[DFT-PBEsol] Sn₇STe₆ (R3̄m): bulk modulus B = 49 GPa
[r2SCAN+rVV10] cesium yttrium mercury selenide CsYHgSe₃ (Cmcm): root-mean-square displacement of Cs along one axis at 298 K = 0.153 Å, root-mean-square displacement of Y along one axis at 298 K = 0.108 Å, root-mean-square displacement of Hg along one axis at 298 K = 0.140 Å, root-mean-square displacement of Se along one axis at 298 K = 0.112 Å
[r2SCAN+rVV10] Ga₂SrTe₂Se₂ (Cccm): Sr-site Vzz = -2.16 ×10²¹ V/m², quadrupole asymmetry parameter for strontium = 0.99, abs(CQ) for Sr = 16.0 MHz, highest Sr NQR frequency = 2.44 MHz, Ga-site Vzz = -1.94 ×10²¹ V/m², quadrupole asymmetry parameter for gallium = 0.19
[r2SCAN + spin-orbit coupling] calcium magnesium indium sulfide CaMgIn₄S₈ (R3m), mobile electrons: maximum power factor per unit relaxation time (PF/τ) at room temperature = 1.5 ×10¹⁰ W/(m K² s), maximum power factor per unit relaxation time (PF/τ) at 600 K = 4.2 ×10¹⁰ W/(m K² s), maximum power factor per unit relaxation time (PF/τ) at 900 K = 7.5 ×10¹⁰ W/(m K² s)
[DFT-r2SCAN] Li-Pr-Sn compound LiPrSn₂ (Cmcm), 119Sn Mössbauer parameters: average Mössbauer isomer shift (IS) referenced to CaSnO₃ or SnO₂ = 1.99 mm/s
[DFT-r2SCAN] KRbTeO₄ (Ama2): average Bader volume per Rb atom = 27.1 Å³, average Bader volume per K atom = 21.0 Å³, average Bader volume per Te atom = 13.3 Å³, average Bader volume per O atom = 20.9 Å³
[r2SCAN + spin-orbit coupling] hexagonal Na₃P (P6₃/mmc) (remark: The undoped crystal's own electrons and holes change the coefficient by 10 μV/K or more up to 10¹⁸ per cm³ at 900 K, and the second set's often at heavier doping and lower temperature too. Those values hang on the gap, and on giving electrons and holes the same relaxation time. r2SCAN usually makes a gap too narrow. HSE06 gives these bands a gap of 1.08 eV): Seebeck coefficient α at 600 K without doping = -671 μV/K, Seebeck coefficient α at 900 K without doping = -431 μV/K
[DFT-r2SCAN] CaSr₂BN₃ (P4/mmm): Fröhlich α (electrons) = 2.14, polaron binding energy for electrons = 88 meV, electron-polaron mass m_pol = 0.51 m0, Fröhlich electron-phonon coupling parameter for holes = 3.65, polaron binding energy for holes = 150 meV
[DFT-r2SCAN] junitoite (CaZn₂Si₂O₇·H₂O): largest ωLO among the polar modes = 3498 cm⁻¹
[r2SCAN+U] RaCeMn2O5 (P4/mmm): R(450 nm) = 15 %, R(550 nm) = 13 %, R(633 nm) = 11 %, R(650 nm) = 10 %
[r2SCAN+rVV10] W₂MnSe₂S₄ (Pc): shortest Mn–Se distance = 2.41 Å, shortest W–S distance = 2.42 Å
[r2SCAN+U] Zn3CoO4 (P3m1): maximum local magnetic moment = 2.46 μB, volume magnetization μ0M = 0.00 T, FM stabilisation energy against the most favourable competing order = -52 meV per magnetic atom